Simulation summary

We ran PBEsol on HSE06 bands on negative charge carriers (e⁻) in thortveitite (scandium disilicate) (C2/m, no. 12) and found that its total density-of-states effective mass at room temperature is 1.9 m0, its effective DOS at room temperature is 6.6 ×10¹⁹ per cm³, its calculated Seebeck coefficient S at room temperature and 1 × 10¹⁸ cm⁻³ is -520 μV K⁻¹, its modeled (S²σ)_max at room temperature is 4.0 μW/(cm K²), its electronic dielectric constant is 3.10 and its total dielectric constant (electronic + ionic) is 10.2. We ran PBEsol on HSE06 bands + SOC on valence-band holes in GaAl3Sb4 (P-43m, no. 215) and found that its total density-of-states effective mass at room temperature is 0.56 m0, its effective DOS at room temperature is 1.0 ×10¹⁹ per cm³, its calculated Seebeck coefficient S at room temperature and 1 × 10¹⁸ cm⁻³ is 370 μV K⁻¹, its modeled (S²σ)_max at room temperature is 26 μW/(cm K²), its electronic dielectric constant is 11.4 and its total dielectric constant (electronic + ionic) is 12.7. When negative charge carriers (e⁻) in chalcopyrite CuBS2 is calculated with PBEsol on HSE06 bands + SOC, the total density-of-states effective mass at room temperature is 0.43 m0, the effective DOS at room temperature is 0.70 ×10¹⁹ per cm³, the calculated Seebeck coefficient S at room temperature and 1 × 10¹⁸ cm⁻³ is -340 μV K⁻¹, the modeled (S²σ)_max at room temperature is 26 μW/(cm K²), the electronic dielectric constant is 7.30 and the total dielectric constant (electronic + ionic) is 8.5.